Computed values

Crystal	Space group	System	Theory	Remark	Result
wurtzite GaP	P6$_{3}$mc, hexagonal	Ga on the P site	HSE06	-	trap level E$_{t}$ − E$_{v}$ (0/+1) 0.32 eV; trap depth E$_{c}$ − E$_{t}$ (0/+1) 1.85 eV; trap level E$_{t}$ − E$_{v}$ (−1/0) 0.75 eV; trap depth E$_{c}$ − E$_{t}$ (−1/0) 1.42 eV; trap level E$_{t}$ − E$_{v}$ (−2/−1) 1.23 eV; trap depth E$_{c}$ − E$_{t}$ (−2/−1) 0.94 eV
bromellite (BeO)	-	B incorporated on the Be sublattice next to B incorporated on the Be sublattice	PBE0	the host may rearrange around B_Be–B_Be(-4); B_Be–B_Be(-4) may not be converged; B_Be–B_Be(-6) has rearranged away from the named sites; some electrons of B_Be–B_Be(-6) may be the host's own; B_Be–B_Be(-6) may not be converged	trap level E$_{t}$ − E$_{v}$ (−6/−4) 9.37 eV
pyrochlore La$_{2}$Hf$_{2}$O$_{7}$	-	native Hf interstitial	DD-RSH-CAM	-	trap level E$_{t}$ − E$_{v}$ (+3/+4) 4.97 eV; trap depth E$_{c}$ − E$_{t}$ (+3/+4) 2.23 eV; trap level E$_{t}$ − E$_{v}$ (+2/+3) 5.03 eV; trap depth E$_{c}$ − E$_{t}$ (+2/+3) 2.17 eV; trap level E$_{t}$ − E$_{v}$ (−2/+2) 5.72 eV; trap depth E$_{c}$ − E$_{t}$ (−2/+2) 1.48 eV
monoclinic HfO$_{2}$	-	Lu incorporated on the Hf sublattice next to Sc incorporated on the Hf sublattice	HSE06	the host may rearrange around Lu_Hf–Sc_Hf(+1)	trap level E$_{t}$ − E$_{v}$ (0/+1) 0.49 eV; trap depth E$_{c}$ − E$_{t}$ (0/+1) 5.19 eV